First-principles data

formula  space group  method  electronic permittivity by r2SCAN
AlO7ScSi2  C2, monoclinic  DFT-r2SCAN  3.18
Li2LuO4Sc  I-4m2, tetragonal  DFT-r2SCAN  3.81
AuFrO2  Cmcm, orthorhombic  DFT-r2SCAN  3.43
GaPSi3  Pmn21, orthorhombic  DFT-r2SCAN  11.12